compound  space group  theory  remark  result
Ta2CaO6  C2/m  v2-sregTM  doubtful  hole effective mass m_h* harmonically averaged over directions 1.403 m_0
NpAc3Na4S8  R-3m  r²SCAN+rVV10  -  average partial charge on sodium by Bader partitioning 0.87 e; average partial charge on actinium by Bader partitioning 2.04 e; average partial charge on neptunium by Bader partitioning 1.90 e; average partial charge on sulfur by Bader partitioning -1.43 e
huntite (CaMg3C4O12)  -  DFT (r2SCAN)  signs depend on the cell's orientation  nonlinear optical coefficient d11 1.55 pm/V
BiSnIn2Cu4  Pmm2  DFT (r2SCAN)  -  average distance from In to its 6 nearest neighbors 2.718 Å